Computed values

Ba$_{3}$Cu$_{2}$Mn$_{4}$S$_{8}$ [C2/m] by r2SCAN -> volume of the unit cell (34 atoms) 792.9 Å³
Rb2CuAuO4 [Amm2] by HSE06 -> volume of the unit cell (16 atoms) 336.1 Å³
wadsleyite (dimagnesium silicate) [Imma] by SevenNet-l3i5 (machine-learned potential) -> volume of the unit cell 557.6 Å³, number of atoms in the cell 56
zinc-blende aluminum monophosphide by CHGNet 0.3.0 (machine-learned potential) -> volume of the unit cell (8 atoms) 167.5 Å³
K2MgC4 [P42/nnm] by r2SCAN -> volume of the unit cell (Z = 2) 307.2 Å³
NiSn [P6/mmm] by SevenNet-0 (machine-learned potential) -> volume of the unit cell (Z = 3) 105.6 Å³
CaSnTe$_{2}$ [P4/mmm] by LDA -> volume of the unit cell 120.9 Å³, number of formula units Z 1
beta′-AgCd by MACE-MPA-0 (machine-learned potential) -> volume of the unit cell 38.77 Å³, number of formula units Z 1
spinel cobaltosic oxide by vdW-DF3-opt2 -> volume of the unit cell 520.8 Å³, number of atoms in the cell 56
tetragonal tungstia [P4/nmm] by BLYP -> volume of the unit cell 117.2 Å³, number of atoms in the cell 8
strontium monosilicide [Cmcm] by SevenNet-0 (machine-learned potential) -> volume of the unit cell 223.1 Å³, number of formula units Z 4
La$_{2}$ScSnN [P4/mmm] by vdW-DF -> volume of the unit cell (Z = 1) 126.1 Å³, volume per atom 25.21 Å³